DFT results

LaMo5 [P4/mmm] was studied in SOGGA, where its unit cell volume (6 atoms) equals 104.5 Å³ and its volume per atom equals 17.42 Å³.